Q: What does r2SCAN meta-GGA give for monoclinic HfNF (P2₁/c, monoclinic)?
A: The average frequency weighted by the Hf partial VDOS is 164 cm⁻¹, the average frequency weighted by the N partial VDOS is 588 cm⁻¹ and the average frequency weighted by the F partial VDOS is 267 cm⁻¹.

Q: What does r2SCAN meta-GGA give for monoclinic Zr₂Fe₂Ni₅ (C2/m, monoclinic)?
A: The volume is 13.1 A^3/atom.

Q: What does MACE-MPA-0 (machine-learned potential) give for rhombohedral Ta₄W (R3̄m, rhombohedral) (uniaxially strained by -4.5% along [112̄0], zero transverse strain)?
A: The minimum optical phonon frequency ω_min at the Γ point (imaginary modes negative) is 128.6 cm⁻¹.

Task: estimate the r2SCAN meta-GGA result for rhombohedral ZnSc₂GeO₆ (R3, rhombohedral).
Answer: maximum thickness-shear-mode (TSM) coupling coefficient k² 4.3 %, highest e31,f under substrate clamping 0.95 C m⁻² and energy-harvesting figure of merit FOM_max 4.9 GPa